{"compound": "YNi4Ge", "space_group": "#65", "system": "(010) surface plane", "method": "RPBE", "remark": "on the YGe side of (010), next to Ge, Ni and Y", "RPBE activation energy for N2 dissociation from the gas phase [eV]": 1.75, "DFT-RPBE N2 dissociation barrier relative to the adsorbed molecule [eV]": 1.94, "DFT-RPBE transition state energy for dissociative chemisorption of N2 [eV]": 1.75, "E_ads(dissociated N2, adjacent fragments, RPBE) [eV]": 0.47}